Simulation summary

Calculations on P4/mmm Ba2Nb5O9(001) on Immm CsS(101) with r2SCAN+rVV10 with HSE06 band edges (remark: this method failed a lab check: a barrier's change between two metals on one substrate) yield an electron barrier of 0.935 eV and a hole barrier of 1.77 eV.